Computed values

At the PET-MAD-S 1.6+D3(BJ) (machine-learned potential) level, VNIF3 (P-1, No. 2) shows a volume of the conventional unit cell of 219.9 Å³ and a number of formula units Z of 2.

At the r2SCAN-L level, Mg2CoPtSb2 (P-4m2) shows a cell volume (6 atoms) of 117.2 Å³.

At the AM05 level, L12 Pt3Zn (Pm-3m) shows a unit cell volume of 57.79 Å³ and a number of atoms in the cell of 4.

At the DFT-r2SCAN level, Cs2NaMoF6 (P-6m2) shows a unit cell volume (20 atoms) of 362.8 Å³.

At the DFT-r2SCAN level, Fe2Zn3 (P-3m1, No. 164) shows a cell volume V of 73.51 Å³, a number of atoms in the cell of 5 and a volume per atom of 14.70 Å³.

At the r2SCAN+rVV10 level, MgSe (magnesium selenide) (P42/mnm, No. 136) shows a unit-cell volume (Z = 4) of 216.9 Å³.

At the r2SCAN+rVV10 level, La3Ni4I (P-6m2) shows a unit cell volume (Z = 1) of 184.6 Å³.

At the DFT-r2SCAN level, MgNiPd3Ag4 (Imm2) shows a unit cell volume of 280.8 Å³ and a number of formula units Z of 2.

According to PET-OMat-S (machine-learned potential), ordered AlP0.5As0.5 (R-3m, No. 166) has a volume of the conventional unit cell (hexagonal axes) of 419.7 Å³, a number of atoms in the cell of 24 and a volume per atom of 17.49 Å³.

According to PET-MAD-S 1.6 (machine-learned potential), Nb11W (Immm) has a cell volume V of 432.5 Å³ and a number of formula units Z of 2.

At the r2SCAN+D3(BJ) level, SrGaTaS5 (C2/c) shows a cell volume V of 735.4 Å³ and a number of atoms in the cell of 32.

At the DFT-PBEsol level, ZnMoN2 (P63/mmc, No. 194) shows a unit cell volume of 77.17 Å³ and a number of atoms in the cell of 8.

At the r2SCAN+rVV10 level, Bi3AsS3 (P21/m, No. 11) shows a unit cell volume of 379.3 Å³, a number of formula units Z of 2 and a volume per atom of 27.09 Å³.

At the MACE-MPA-0 (machine-learned potential) level, MoAs2 (P63/mmc) (remark: doubtful: it relaxed to a cell whose proportions differ from the given one's by over 8%) shows a cell volume of 111.9 Å³, a number of atoms in the cell of 6 and a volume per atom of 18.65 Å³.

According to rev-vdW-DF2, Ge2ScGaTe5 (P3m1, No. 156) has a volume of the unit cell of 251.7 Å³ and a number of formula units Z of 1.

According to DFT-r2SCAN, AuBO3 (C2/m, No. 12) has a volume of the conventional unit cell of 253.8 Å³, a number of atoms in the cell of 20 and a volume per atom of 12.69 Å³.

According to DFT-r2SCAN, Co2RhPt2 (I4/mmm, No. 139) has a volume of the unit cell (10 atoms) of 135.2 Å³.

According to DFT-r2SCAN, Ba8Au2Sb (Cm, No. 8) has a unit-cell volume of 1078 Å³ and a number of atoms in the cell of 22.

At the r2SCAN+D4 level, TiTeS (P3m1, No. 156) shows a volume of the unit cell (3 atoms) of 71.16 Å³.

At the DFT-r2SCAN level, KPt3Si (P6/mmm, No. 191) shows a conventional cell volume (10 atoms) of 183.2 Å³.

According to DFT-PBEsol, NbRh3 (P63/mmc, No. 194) has a volume of the unit cell of 113.7 Å³ and a number of formula units Z of 2.

According to DFT-HSE06, Pt2ZnAl (P4/mmm, No. 123) has a conventional cell volume (Z = 1) of 57.04 Å³ and a volume per atom of 14.26 Å³.

According to DFT-PBEsol, Y6Pt3AlGa2 (C2, No. 5) has a unit cell volume (Z = 2) of 534.6 Å³ and a volume per atom of 22.27 Å³.

According to DFT-r2SCAN, HfZrCAs (P4/mmm, No. 123) has a cell volume of 66.16 Å³ and a number of formula units Z of 1.

At the DFT-HSE06 level, Rb2PdF5 (P4/mmm) shows a cell volume V (Z = 1) of 161.2 Å³.

At the rVV10 level, C6H14Cl2N2O2Zn (P-1, No. 2) shows a cell volume V (54 atoms) of 563.0 Å³ and a volume per atom of 10.43 Å³.

According to DFT (LDA), RhPdZnGa (P4mm, No. 99) has a unit cell volume (4 atoms) of 52.89 Å³.

At the DFT-PBEsol level, Na5Cl4Br (R-3m, No. 166) shows a cell volume (hexagonal axes) of 685.9 Å³, a number of formula units Z of 3 and a volume per atom of 22.86 Å³.

According to DFT-r2SCAN, MnP-type ruthenium monoarsenide has a unit cell volume (8 atoms) of 121.8 Å³.

According to LAK, W2Al3 (P4/m, No. 83) has a conventional cell volume (Z = 2) of 152.7 Å³ and a volume per atom of 15.27 Å³.

At the DFT-r2SCAN level, LaNi2Al3 (P6/mmm, No. 191) shows a unit cell volume of 100.8 Å³ and a number of atoms in the cell of 6.

At the DFT-r2SCAN level, rock-salt tantalum(IV) carbide shows a unit cell volume of 89.17 Å³ and a number of formula units Z of 4.